Calculated properties

monoclinic hafnium oxide, lanthanum–silicon complex (La_Hf–Si_Hf) by HSE06 → metastable (+/0) CTL above the VBM 0.33 eV, metastable (+/0) CTL below the CBM 5.36 eV, metastable (−/2−) CTL above the VBM 5.33 eV, metastable (−/2−) CTL below the CBM 0.36 eV
Na₂Li₂Mg₂Sn₆B₉N₉Se₁₆ (space group No. 187) by r²SCAN+rVV10 → surface energy weighted by Wulff facet area fractions 0.36 J/m^2, largest {hkl} Wulff area fraction 78 %, Wulff shape flatness 7.03, Wulff shape elongation 1, Wulff crystal sphericity 0.53, formation energy of a 5 nm nanoparticle -0.922 eV/atom
strontium zirconium titanium oxide Sr₅ZrTi₄O₁₅ (space group No. 65) by r2SCAN → electron effective mass m_n* (density of states) 2.4 mₑ, effective density of states at the conduction band edge at 300 K 9.3e+19 cm⁻³, splitting between the lowest and second-lowest conduction bands 0.00 eV, hole effective mass 2.3 mₑ, m*_DOS,h 3.9 mₑ, effective density of states at the valence band edge at 300 K 1.9e+20 cm⁻³
intermetallic BaPt₅Au₇ (space group No. 44) by r2SCAN → mean imaginary part of the interband dielectric function from 800 to 2500 nm 41
cesium gold tin sulfide Cs₂Au₂SnS₄ (space group No. 70), recoil-free γ-ray resonance absorption by tin-119 by r²SCAN+rVV10 → Sn Mössbauer shift δ (w.r.t. CaSnO₃ or SnO₂) 1.44 mm/s, quadrupole splitting (QS) at the Sn site -0.46 mm/s, EFG tensor eigenvalue V_zz for Sn 5.44 ×10²¹ V/m², EFG asymmetry parameter η at the Sn site 0.37
LaAg₃P₂S₈ (space group No. 15), silver self-interstitial (Agᵢ), growth conditions giving the lowest defect formation energy by r²SCAN with HSE06 band edges → defect formation energy ΔH_D,q (q = +1, E_F = E_V) -0.69 eV, defect formation energy ΔH_D,q (q = 0, E_F = E_V) 1.47 eV
hexagonal Ti(101̄0)/α-GaF₃(101̄4) Schottky contact, coincidence cell 4 by r²SCAN+rVV10 with HSE06 band edges (remark: this method failed a lab check: a barrier's change between two metals on one substrate) → Schottky barrier to the conduction band 1.18 eV, Schottky barrier to the valence band 6.58 eV
cubic antiperovskite Sr₃BiN(110)/columbite-type CaNb₂O₆(010) stack by r²SCAN+rVV10 → interface separation energy 0.792 J/m^2, shortest interatomic distance across the interface 2.44 Å, potential step due to the interface dipole -1.86 eV
cesium gold bromide Cs₂AuBr (space group No. 160) by PBEsol → electron effective mass m* 0.40 mₑ
C₁₃H₁₂BrCl₂NO₅ (space group No. 2) by r²SCAN+rVV10 → ΔE_f -0.26 eV/atom
intermetallic MoRh₅In₄ (space group No. 123) by r2SCAN → average partial charge on molybdenum by Bader partitioning 0.80 e, average partial charge on rhodium by Bader partitioning -0.68 e, average partial charge on indium by Bader partitioning 0.65 e
Ba12RhAu5 (space group C2/m) by r²SCAN+rVV10 → theoretical electronic band gap E_g with SOC included 0.00 eV
HfZr2Pd9 (space group P4/mmm) by r2SCAN → optical reflectivity R at 450 nm 68 %, optical reflectivity R at 550 nm 62 %, optical reflectivity R at 633 nm 58 %, optical reflectivity R at 650 nm 57 %
CaGeO3 perovskite (space group Pnma), Cl on O's site by a hydrogen-like model (on r²SCAN's band mass) (remark: a hydrogen-like estimate) → donor ionisation energy (E_C − E_D) 0.02 eV, deepest defect level measured from the nearest band edge 0.02 eV
calcium gallate (CaGa₂O₄) (space group No. 33), gallium on the calcium site (Ga_Ca), on the 4a site, fractional coordinates 0.18, 0.49, 0.05 by DD-RSH-CAM (remark: further charges may be stable) → (+/−) CTL above the VBM 5.68 eV, (+/−) CTL below the CBM 1.06 eV
AlV2F9 (space group P-3m1) by r²SCAN+U → d_NN(Al–F) 1.80 Å, d_NN(V–F) 1.93 Å